{"formula": "CaSTe4", "sg": "#63", "xc": "PBEsol", "density of states within about 0.4 eV of the Fermi level [states/eV per atom]": 0.313}
{"formula": "BeHf", "sg": "#65", "xc": "r2SCAN", "density of states within about 0.4 eV of the Fermi level [states/eV per atom]": 0.269}
{"formula": "Cu8Ag6PtNi", "sg": "#6", "case": "+1.2% (010) biaxial strain", "xc": "PBEsol", "density of states within about 0.4 eV of the Fermi level [states/eV per atom]": 0.400, "mean in-plane stress, positive in tension [GPa]": 2.879}
{"formula": "Nb5TaC3N3", "sg": "#157", "case": "1/1 superlattice", "xc": "r2SCAN", "density of states within about 0.4 eV of the Fermi level [states/eV per atom]": 0.392}
{"formula": "VGe3", "sg": "#223", "case": "neutral vanadium monovacancy (v_V), 32-atom supercell", "xc": "PBE", "density of states within about 0.4 eV of the Fermi level [states/eV per atom]": 0.667, "spin polarisation near the Fermi level [%]": -1.54, "net spin moment of the cell [μB]": 11.42, "largest spin moment on one atom [μB]": 1.560}
{"formula": "TaZrC2", "sg": "#129", "case": "2/2 superlattice", "xc": "PBEsol", "density of states within about 0.4 eV of the Fermi level [states/eV per atom]": 0.263}
{"formula": "PtTiSe4", "sg": "#164", "case": "neutral selenium monovacancy (V_Se) (next to 3 Pt), 24-atom supercell", "xc": "PBEsol", "density of states within about 0.4 eV of the Fermi level [states/eV per atom]": 0.384}
{"formula": "Mo3WO8", "sg": "#65", "case": "in the WRu3O8 lattice", "xc": "PBEsol", "density of states within about 0.4 eV of the Fermi level [states/eV per atom]": 0.453}